trigonal mercury nickel cobalt fluoride HgNiCoF₆ [P3̄1c, trigonal]
functional: r2SCAN+U
nearest neighbours (Ni–F): 2.01 Å
nearest neighbours (Co–F): 2.04 Å
nearest neighbours (Hg–F): 2.32 Å

Ta5Al3 [C2/m]
functional: r²SCAN
unscreened plasma energy of free electrons: 2.72 eV
least unscreened plasma energy over polarisations: 2.22 eV
lowest plasmon: 20.38 eV
sunlight absorbed by an opaque piece: 44 %
daylight through a 10 nm film: 20 %
width of hyperbolic range: 0.00 eV

Ni4PdPt4 [I4/mmm]
functional: r2SCAN + SOC
magnetic anisotropy constant: 2.86 MJ/m³
magnetic anisotropy energy: 0.54 meV per magnetic atom
magnetic anisotropy field: 16 T
magnetic hardness parameter: 4.12
bound on the energy product: 42 kJ/m³
spin magnetisation: 0.46 T

trigonal ordered CuGa₀.₅Al₀.₅O₂ [P3̄m1, trigonal], point defect Va(O), 2d site at (1/3, 2/3, 0.09), at the chemical potential limit minimizing the defect formation energy
functional: r2SCAN with HSE06 band edges
remark: further charges may be stable
formation energy with Fermi level at valence band top (charge +2): 2.29 eV
formation energy with Fermi level at valence band top (charge 0): 3.29 eV

orthorhombic lanthanum iridium phosphide LaIr₂P [Cmcm, orthorhombic]
functional: r²SCAN
mean interband ε2 from 800 to 2500 nm: 21

BaBi2Ta2O9 [I4/mmm], (101) surface, ending in half a plane of O over TaO, O and O, from the bulk band edges
functional: HSE06
surface ionization energy: 6.92 eV

cubic mercury beryllium telluride Hg₃BeTe₄ [P4̄3m, cubic]
functional: r2SCAN shifted to the HSE06 gap + SOC
direct absorption at 589 nm: 17 per μm
efficiency of an ideal solar cell 0.5 μm thick by direct absorption: 21.0 %

ZrRhPdZn [I-4m2]
functional: r²SCAN
interband ε2 (3 eV): 16
interband ε2 (5 eV): 12

tetragonal YNi₂Sn₃ intermetallic [I4/mmm, tetragonal]
functional: r²SCAN
permittivity at 633 nm (ε1): 1.8
permittivity at 633 nm (ε2): 19

Sc2RhAl [P4/mmm]
functional: r²SCAN
bulk modulus: 105 GPa

monoclinic magnesium scandium hafnium nitride MgSc₂HfN₄ [P2/m, monoclinic], holes in the valence band
functional: HSE06 + SOC
highest power factor over relaxation time (300 K): 8.4 ×10¹⁰ W/(m K² s)
highest power factor over relaxation time (600 K): 26 ×10¹⁰ W/(m K² s)
highest power factor over relaxation time (900 K): 49 ×10¹⁰ W/(m K² s)

8H-SiC [P63mc]
functional: r²SCAN
electron mass (in the ab plane): 0.34 m_e
electron mass (along c): 0.62 m_e
expt.: SiC (6H, P63mc): electron mass = 0.42 m_e (in the basal plane, 300 K, average perpendicular to c), electron mass = 2 m_e (along c, 298 K)

orthorhombic indium tin oxide In₂SnO₅ [Pnma, orthorhombic], (013) slab
functional: r²SCAN
surface ionization energy: 6.87 eV

triclinic C₁₅H₁₂AuNO₂ [P1̄, triclinic]
functional: r2SCAN+rVV10
electron effective mass: 1.70 electron masses

cubic cobalt iridium copper silicide CoIrCuSi [F4̄3m, cubic]
functional: r²SCAN
elastic constant (C11): 293 GPa
elastic constant (C12): 195 GPa
elastic constant (C44): 104 GPa

tetragonal ScRh₄CuAl₂ intermetallic [P4/mmm, tetragonal]
functional: r²SCAN
electrons per atom (filled shells, Al 3p): 2.1
band centre from the Fermi level (filled shells, Al 3p): -3.46 eV

NaYMgWO6 [P21], holes
functional: HSE06 + SOC
remark: The holes are so heavy that they may hop rather than move in bands, which the calculation assumes
Seebeck coefficient at 300 K (doping 1e+18 per cm³): 726 μV/K
Seebeck coefficient at 300 K (doping 1e+19 per cm³): 528 μV/K
Seebeck coefficient at 300 K (doping 1e+20 per cm³): 332 μV/K
Seebeck coefficient at 300 K (doping 1e+21 per cm³): 150 μV/K

triclinic C₁₃H₁₈Cl₂FeN₄O [P1, triclinic]
functional: r2SCAN+rVV10
other spins edge below the valence band top: 1.26 eV
other spins edge above the conduction band bottom: 0.35 eV

melt-quenched amorphous Nb₂O₅, point defect Agᵢ, arithmetic mean over sites
functional: HSE06
remark: this method missed its lab check; a learned potential made the glass; often inside a band
vertical level above valence band (charge +1 to +2): 0.06 eV
vertical level below conduction band (charge +1 to +2): 4.22 eV

monoclinic BaSn(PO₄)₂ [C2/m, monoclinic], point defect N(O), crystallographic position 8j, x/a = 0.02, y/b = 0.26, z/c = 0.31
functional: r2SCAN with HSE06 band edges
zero phonon line (electron capture at charge 0): 3.26 eV
relaxation energy (electron capture at charge 0): 1.38 eV
mean phonon energy (electron capture at charge 0): 78 meV
lower bound on the Huang Rhys factor (electron capture at charge 0): 17.7
classical barrier to nonradiative capture (electron capture at charge 0): 0.64 eV
emission peak if radiative (electron capture at charge 0): 1.89 eV

alpha-GaGeTe, point defect Va(Te)
functional: r2SCAN+rVV10 with HSE06 band edges
transition level above valence band (0/-1): 0.47 eV
transition level below conduction band (0/-1): 0.43 eV
transition level above valence band (-1/-2): 0.53 eV
transition level below conduction band (-1/-2): 0.37 eV

hexagonal BaAl(BO₃)F₂ [P6̄2c, hexagonal], point defect O(F)
functional: r2SCAN with HSE06 band edges
emission width at 300 K (electron capture at charge 0): 0.82 eV

trigonal yttrium silver telluride YAgTe₂ [P3m1, trigonal], bands: hse06, direction: fastest, kelvin: 300, field: 100, length: 50
functional: ensemble Monte Carlo (on r2SCAN's valleys corrected by HSE06)
maximum drift velocity of electrons: 0.46 10⁷ cm/s
field at which electrons reach 90% of their maximum velocity: 110 kV/cm
drift velocity of electrons at 100 kV/cm: 0.40 10⁷ cm/s
mean energy of electrons at 100 kV/cm: 0.084 eV
mean velocity of electrons over their first 50 nm at 100 kV/cm: 0.40 10⁷ cm/s
electron mobility along the field by Monte Carlo: 49 cm²/(V s)

hexagonal SrMg₆Ag₄ intermetallic [P6̄m2, hexagonal]
functional: r²SCAN
states at the Fermi level per eV per atom of its element (Sr 4d): 1.12
states at the Fermi level per eV per atom of its element (Ag 4d): 0.031